Computed values

With AM05, we obtain for monoclinic Cs2GaBSe6 (P2_1) a unit cell volume (Z = 2) of 649.0 Å³ and a volume per atom of 32.45 Å³.